Simulation summary

r2SCAN meta-GGA run on GePd2Sr (R-3m) finished: formation energy per atom = -0.69 eV atom⁻¹